compound, space group, system, theory, remark, result
P-4m2 AlInAs2(100) [zincblende (110)] on F-43m InP(110), -, -, HSE06, not checked against measurements, valence offset (film less substrate) 0.26 eV; conduction offset (film less substrate) 0.28 eV
monoclinic MgCo2(PO4)2, P21/c, -, r2SCAN+U, -, field gradient Vzz (Mg) -1.38 ×10²¹ V/m²; field gradient's asymmetry (Mg) 0.19; quadrupole coupling size (Mg) 6.65 MHz; highest NQR line (Mg) 1.98 MHz; field gradient Vzz (Co) -6.71 ×10²¹ V/m²; field gradient's asymmetry (Co) 0.32
sinoite (Si2N2O), -, V_Si–V_O complex, PBE0, v_O–v_Si(-3) may not be converged; v_O–v_Si(-4) may not be converged, transition level above valence band (-3/-4) 6.01 eV
Ba8Ag2Ga, C2/m, -, r2SCAN, -, formation energy -0.14 eV/atom
orthorhombic Cs4Zn3F10, Cmce, -, r2SCAN, -, highest phonon frequency 478 cm-1; mean phonon frequency 188 cm-1; Debye temperature of the mean phonon frequency 361 K; widest phonon gap 11 cm-1; zero point energy 35.0 meV/atom; isochoric specific heat at 298 K 0.422 J/(g K)
triclinic (N2H5)2(C2N8), P-1, -, r2SCAN+rVV10, -, mean Bader charge (C) 1.05 e; mean Bader charge (H) 0.49 e; mean Bader charge (N) -0.58 e
triclinic Cd2B2O5, P-1, "V_O center, 2i site at (0.27, 0.7, 0.06)", HSE06, further charges may be stable, transition level above valence band (+2/0) 2.65 eV; transition level below conduction band (+2/0) 1.71 eV
Y2NiAg, P21/m, -, r2SCAN, -, states at the Fermi level per eV per atom of its element (Y 4d) 0.81; states at the Fermi level per eV per atom of its element (Ni 3d) 0.26; states at the Fermi level per eV per atom of its element (Ag 4d) 0.034
LaW2Si2C, P4/mmm, -, r2SCAN, -, states at Fermi level with spin-orbit coupling 0.38 per eV per atom; cohesive energy with spin-orbit coupling 6.41 eV/atom
Nb2CoZn3, P63/mmc, -, r2SCAN, -, unscreened plasma energy of free electrons 2.96 eV; lowest plasmon 16.58 eV; sunlight absorbed by an opaque piece 41 %; daylight through a 10 nm film 21 %; width of hyperbolic range 0.00 eV; mean interband ε2 from 800 to 2500 nm 44
monoclinic benzene (C6H6), P21/c, under 3 GPa, LDA, -, mean electron effective mass 0.94 m_e
tetragonal ordered Mg0.25Zn0.75S, I-42m, -, r2SCAN, -, rms displacement along one axis at 0 K (Mg) 0.058 Å; rms displacement along one axis at 0 K (Zn) 0.048 Å; rms displacement along one axis at 0 K (S) 0.050 Å
monoclinic SrCuInSe3, P21/m, -, r2SCAN+rVV10, -, rms displacement along one axis at 298 K (Sr) 0.107 Å; rms displacement along one axis at 298 K (Cu) 0.123 Å; rms displacement along one axis at 298 K (In) 0.105 Å; rms displacement along one axis at 298 K (Se) 0.100 Å
orthorhombic Ba2Rh2Cu, Immm, -, r2SCAN, -, shear modulus 14.9 GPa; Young's modulus 40.7 GPa; Poisson ratio 0.37; density 7.58 g/cm³; hydrostatic bulk modulus 51.2 GPa; universal anisotropy index 2.0
tetragonal NaHgAs, I4/mmm, -, G₀W₀@HSE06 with spin-orbit coupling, -, inversion energy by G0W0 (negative if inverted) 2.48 eV; margin of the class by G0W0 2.48 eV; lasting inversion energy by G0W0 2.48 eV
tetragonal K2InGaS4, I-4, -, HSE06, -, calculated band gap 3.32 eV